We ran DFT-r2SCAN on fcc zirconium and found that its incompressibility is 89 GPa. In experiments on Zr (P63/mmc), the bulk modulus is 89.2 GPa.

When the (010) surface of Ga2Se5 in Pnnm is calculated with DFT-r2SCAN, the E_surf is 0.03 J/m^2.

We ran DFT-r2SCAN on GaNb4C3 in P63/mmc, no. 194 (spin polarization neglected) and found that its V/N is 12.9 Å³/atom.

We ran DFT-r2SCAN on IrPt3Si4 in Pm and found that its incompressibility is 206 GPa.

We ran r2SCAN+rVV10 on CuAt in I4/m, no. 87 and found that its hole effective mass in the ab plane is 15 m₀ and its m*h,∥c is 0.21 m₀.

We ran DFT-HSE06 on MoW3Se4S4 in P3m1, no. 156 and found that its high-frequency dielectric constant is 11.2, its refractive index (RI) is 3.34, its double refraction is 1.342, its reflectance R (hν < Eg) is 0.291 and its electronic contribution to the polarizability is 42.8 Å³ per formula unit.

When Ti3US8 in C2/m, no. 12 is calculated with r2SCAN+rVV10, the total DOS at the Fermi energy calculated with SOC is 0.54 per eV per atom.

We ran DFT-r2SCAN on V2Sc2C3 in C2/m, no. 12 and found that its mean imaginary part of the interband dielectric function from 800 to 2500 nm is 25.

We ran r2SCAN+rVV10 on 1L PdSe2 in contact with PtTe and found that its unrelaxed work of separation W_sep is 0.333 J/m^2, its interlayer spacing at the contact is 3.14 Å, its work function Φ of the contact is 4.77 eV and its change in E_vac after adding the 2D layer is 0.133 eV.

We ran r2SCAN+rVV10 on La6IrPt2Br3 in C2/m and found that its wavelength at the reflectance minimum is 490 nm and its minimum reflectance of the dip is 24 %.

We ran r2SCAN+rVV10 on NbC(100) grown on WSi2(001) and found that its work of interfacial separation is 3.82 J/m^2, its d_min (film–substrate) is 1.87 Å and its work function of NbC minus that of WSi2 is -0.815 eV.

We ran r2SCAN+rVV10 on C14H10ClNO2 in P-1, no. 2 and found that its occupation n_2p per N atom is 3.2, its nitrogen 2p band centre (filled states only, valence band top at zero) is -5.90 eV, its occupation n_3p per Cl atom is 5.1 and its chlorine 3p band centre (filled states only, valence band top at zero) is -3.52 eV.

We ran DFT-HSE06 on ordered Hg0.25Zn0.75S in P-43m, no. 215 and found that its theoretical energy gap is 2.39 eV.

We ran WC on AgPt4Pd4 in I4/mmm, no. 139 (remark: doubtful: it includes the strain energy of another functional's geometry) and found that its alloy formation enthalpy from the I4/mmm parent compounds Pt8Ag and Pd8Ag is -21.88 meV/atom.

We ran r2SCAN+rVV10 shifted to the HSE06 gap on C18H5F5 in P-1, no. 2 and found that its theoretical onset–gap separation (E_onset − E_gap) is 0.01 eV, its direct absorption onset at α = 10 μm⁻¹ is 2.90 eV and its linear absorption coefficient (direct transitions, 589 nm) is 0.00 per μm.

When the (110) surface of MgSO4 in Cmcm (ending in O over S and 2 O) is calculated with DFT-r2SCAN, the theoretical band gap at the surface is 4.73 eV.

When ScSi3 in Cmcm, no. 63 is calculated with DFT-r2SCAN, the superconducting gap Δ is 0.22 meV, the relative variation of the superconducting energy gap Δ is 75 %, the London penetration depth λL is 44 nm, the superconducting coherence length is 510 nm, the renormalized Sommerfeld coefficient γ0(1 + λep) is 4.2 mJ/(K² mol of formula units) and the Fermi-level density of states g(EF) summed over spin is 0.30 per eV per atom.

We ran DFT-r2SCAN on HfIr4Sn6 in I-42m and found that its distance between the nearest iridium and tin atoms is 2.59 Å and its distance between the nearest hafnium and iridium atoms is 3.04 Å.

When RuSnSbO6 in P42nm, no. 102 (calculated at 300 K) is calculated with DFT-r2SCAN, the frequency ω at which the normalized cumulative κL reaches 50% is 91 cm⁻¹ and the frequency ω at which the normalized cumulative κL reaches 90% is 203 cm⁻¹.

When Ga5ScN6 in Cm, no. 8 is calculated with DFT-r2SCAN, the orientationally averaged effective hole mass (harmonic average) is 0.606 m₀, the highest Γ-point phonon frequency of the simulation cell is 677.6 cm⁻¹ and the alloy formation enthalpy from the F-43m parent compounds GaN and ScN is 37.95 meV/atom.

When IrAgLa2O6 in R-3, no. 148 is calculated with DFT-r2SCAN, the theoretical lowest direct bandgap is 0.28 eV.

When CoCaN in P42/mmc, no. 131 (calculated at 600 K) is calculated with DFT-r2SCAN, the lattice thermal conductivity is 10 W/(m K), the lattice thermal conductivity κl in the absence of isotopic disorder is 11 W/(m K), the lattice thermal conductivity at a grain size of 100 nm is 8.6 W/(m K), the lattice contribution to the thermal diffusivity is 4.0 mm²/s, the isochoric heat capacity Cv is 2.62 MJ/(m³ K) and the anharmonic phonon line width in % of frequency (heat-capacity-weighted average) is 2.4.

When SnPb3S4 in P4/mmm, no. 123 is calculated with DFT-PBEsol, the V/N is 25.2 Å³/atom.

When PtNi in Pmmn (-2% uniaxial strain along [001]) is calculated with CHGNet 0.3.0 (machine-learned potential), the strain energy per atom is 1.936 meV/atom and the axial stress under uniaxial loading (tensile positive) is -2.287 GPa.